Simulation summary

VRb$_{2}$Cl$_{4}$F$_{2}$ [C2/m] by r²SCAN+U+rVV10 -> energy separation to the next valence band of the same spin 0.10 eV